DFT results

According to MACE-MPA-0+D3(BJ) (machine-learned potential), YOI in P4/nmm, no. 129 has a unit cell volume (Z = 2) of 143.3 Å³ and a volume per atom of 23.89 Å³.